Computed values

With r2SCAN+rVV10, we obtain for Sb₂SiTe₅ in P1 a volume of the conventional unit cell (Z = 6) of 1543 Å³.